Calculated properties

Pd2AsTe (space group P-6m2) by r2SCAN => maximum ρλ over the transport axes 11.6 ×10⁻¹⁶ Ω m²
Y4SbAsSe2 (space group P2/m) by r²SCAN+rVV10 => maximum ρλ over the transport axes 21.5 ×10⁻¹⁶ Ω m²
Ba2IrGa3 (space group P63/mmc) by r2SCAN => maximum ρλ over the transport axes 25.6 ×10⁻¹⁶ Ω m²
Sc3Ir2Cu (space group P4/mmm) by r2SCAN => maximum ρλ over the transport axes 15.8 ×10⁻¹⁶ Ω m²
Sr3ReO6 (space group P2_1/c) by r2SCAN => maximum ρλ over the transport axes 827 ×10⁻¹⁶ Ω m², transport spin polarization 100 %
La7Y2 (space group P-31m) by r2SCAN => maximum ρλ over the transport axes 24.1 ×10⁻¹⁶ Ω m², transport spin polarization -17 %
Au2Al2Bi (space group I4/mmm) by r2SCAN => maximum ρλ over the transport axes 16.4 ×10⁻¹⁶ Ω m²
LaCoRhAs2 (space group P4/nmm) by r2SCAN => maximum ρλ over the transport axes 37.6 ×10⁻¹⁶ Ω m²
Ag2Ni2O5 (space group Fmmm) by r²SCAN+U => maximum ρλ over the transport axes 123 ×10⁻¹⁶ Ω m²
CuGaAl6 (space group P4/mmm) by r2SCAN => maximum ρλ over the transport axes 6.92 ×10⁻¹⁶ Ω m²
Ag5Br5Cl2 (space group P-1) by r²SCAN+rVV10 => maximum ρλ over the transport axes 770 ×10⁻¹⁶ Ω m², transport spin polarization -5 %
TiNb4In (space group Cmmm) by r2SCAN => maximum ρλ over the transport axes 20.7 ×10⁻¹⁶ Ω m²